Calculated properties

| formula | symmetry | case | measured | method | remark | result |
|---|---|---|---|---|---|---|
| TbNi4P2 | P42/mnm, tetragonal | - | - | r2SCAN | 4f levels left out | computed band gap 0.00 eV |
| Rb2MoOF5 | I4mm | - | - | r2SCAN+U | - | site moments (Mo) 0.45 μB; site moments (O) -0.08 μB |
| LaRu2AsN | Cmcm | - | - | r2SCAN | - | density 8.83 g/cm³; energy above competing phases 27 meV/atom; cohesive energy 5.59 eV/atom; states at Fermi level 0.48 per eV per atom |
| Nd3Ni2Sn7 | Cmmm, orthorhombic | - | - | r2SCAN | - | volume 24.0 Å³/atom |
| Sc8Fe2InGa5 | I4/mmm, tetragonal | - | - | r2SCAN | - | computed band gap 0.00 eV |
| ZrPtAl | P-62m, hexagonal | - | - | HSE06 | doubtful: the average over energy may be far from the value at the Fermi level itself, and can even change the other way | density of states within about 0.2 eV of the Fermi level 0.502 states/eV per atom |
| Sc3Se3S | Cm, monoclinic | - | - | r2SCAN+rVV10 | - | density 4.40 g/cm³; energy above competing phases 4 meV/atom; cohesive energy 5.45 eV/atom; states at Fermi level 0.31 per eV per atom |
| C17H11IN6 | Cc | - | - | r2SCAN+rVV10 shifted to the HSE06 gap | - | computed onset above band gap 0.01 eV; onset of direct absorption at 10 per μm 3.54 eV; direct absorption at 589 nm 0.00 per μm; efficiency of an ideal solar cell 0.5 μm thick by direct absorption 16.6 % |
| CdSe0.114Te0.886 | F-43m, cubic | configurationally random alloy | - | r2SCAN+rVV10 | - | mean nearest neighbour distances (Cd–Te) 2.82 Å; mean nearest neighbour distances (Cd–Se) 2.67 Å |
| HgScNpO6 | P312, trigonal | - | - | r2SCAN with spin–orbit coupling | - | valence spin splitting 480 meV; conduction spin splitting 48 meV |
| Rb4MnSbCl12 | P4/mmm, tetragonal | - | - | r2SCAN+U+rVV10 | - | energy above hull 0.0 meV/atom; density 3.18 g/cm³; formation energy with spin-orbit coupling -1.636 eV/atom |
| chromium trioxide (CrO3) | P21/c, monoclinic | - | CrO3 (Ama2): density 2.8 g/cm³; CrO3 (rhombic, Ama2): cohesive energy 4.4911 eV per atom (0 K) | r2SCAN+rVV10 | - | energy above hull 78 meV/atom; cohesive energy 4.70 eV/atom; density 2.91 g/cm³ |
| Ta2VO6 | P42/mnm, tetragonal | - | - | r2SCAN+rVV10 | - | density 8.21 g/cm³; energy above competing phases -43 meV/atom; cohesive energy 7.32 eV/atom |
| Fr2Ag2HfSe4 | C222, orthorhombic | - | - | r2SCAN+rVV10 shifted to the HSE06 gap | - | refractive index at long wavelengths 2.28; electronic permittivity 5.20; refractive index at 589 nm 2.42; birefringence at long wavelengths 0.048; birefringence at 589 nm 0.057; Abbe number 12 |
| PdCuTe2Se2 | P2/m, monoclinic | m/n superlattice, m = 3, n = 3 | - | PBEsol | - | volume 21.0 Å³/atom |
| laurionite-type lead hydroxyiodide | - | S_O center | - | r2SCAN with HSE06 band edges | - | zero phonon line (electron capture at charge +1) 3.09 eV; relaxation energy (electron capture at charge +1) 1.02 eV; mean phonon energy (electron capture at charge +1) 30 meV; classical barrier to nonradiative capture (electron capture at charge +1) 1.05 eV; emission peak if radiative (electron capture at charge +1) 2.07 eV; emission width at 300 K (electron capture at charge +1) 0.57 eV |